[DFT-r2SCAN] orthorhombic SrCuO₂: percent change of axes for 1 percent of volume (a) = 0.64, percent change of axes for 1 percent of volume (b) = 0.11, percent change of axes for 1 percent of volume (c) = 0.24
[DFT-r2SCAN] monoclinic Ca₂Ni₆AlO₁₄(101̄) surface (P2₁/m): surface energy = 1.14 J/m2
[DFT-r2SCAN] TiVS3 (R-3): magnetic moment = 0.00 μB/atom
[r2SCAN with HSE06 band edges] trigonal MgCd₇O₈ (P3m1), missing Mg atom (remark: further charges may be stable): transition level above valence band (+3/+2) = 0.06 eV, transition level below conduction band (+3/+2) = 1.40 eV, transition level above valence band (+2/0) = 0.76 eV, transition level below conduction band (+2/0) = 0.70 eV, transition level above valence band (-1/-2) = 1.12 eV, transition level below conduction band (-1/-2) = 0.34 eV
[DFT-HSE06] monoclinic CsRb₂InBr₄ (P2/m): formation energy = -1.63 eV/atom
[DFT-HSE06] triclinic AgPbMn₂Cl₈ (P1̄): sizes of the largest moments within atomic spheres (Mn) = 4.36 μB, sizes of the largest moments within atomic spheres (Ag) = 0.20 μB
[DFT-r2SCAN] monoclinic GeIrS (P2₁/c), evaluated at temperature T = 600 K: lattice thermal conductivity within one 100 nm grain (a) = 5.2 W/(m K), lattice thermal conductivity within one 100 nm grain (b) = 7.1 W/(m K), lattice thermal conductivity within one 100 nm grain (c) = 6.2 W/(m K)
[DFT-r2SCAN] monoclinic Eu₂YbTaO₆ (C2/m): quadrupole coupling size (Ta) = 373 MHz, highest NQR line (Ta) = 77.6 MHz
[DFT-r2SCAN] orthorhombic LaYAu₂ (Amm2): shear modulus = 20.3 GPa, Young's modulus = 56.0 GPa, Poisson ratio = 0.38, density = 10 g/cm³, hydrostatic bulk modulus = 78.4 GPa, universal anisotropy index = 3.1
[PET-OMat-S (machine-learned potential)] monoclinic MgMnW₂O₈ (P2), 1/1 superlattice (remark: not the ground state): elastic Debye temperature = 445.4 K
[optPBE-vdW] rhombohedral Co₂ZnSn₄(101̄1) surface (R3̄m), thickness t = 10.8 Å: work function = 4.50 eV
[GAM] tetragonal YAu₂Si₂ (I4/mmm): volume = 18.0 Å³/atom
[DFT-r2SCAN] α-B₂O₃ (remark: signs depend on the cell's orientation): Pockels coefficient (r11) = 1.03 pm/V, Pockels coefficient (r41) = -0.28 pm/V
[DFT-r2SCAN] cubic Co₇NiSi₁₆(111) surface (Fm3̄m), 4 Si termination above 4 Co: work function = 5.19 eV
[DFT-HSE06] tetragonal Li₂CaTiO₄ (I4̄2m): electron effective mass = 5.28 m_e
[PET-OMAD-S+D3(BJ) (machine-learned potential)] monoclinic Bi₂Sb₄Se₄Te₅ (Cm), sheet, 1-layer: cleavage energy = 0.72 J/m2